La3AlO6 (space group Cmc21)
functional: Meep, on r²SCAN with the gap of HSE06
efficiency of a flat lens's zone at 365 nm: 52.2 %